Calculated properties

Q: What does HSE06 give for Cs2In2Bi2S (I4/mmm)?
A: The calculated Eg is 0.00 eV.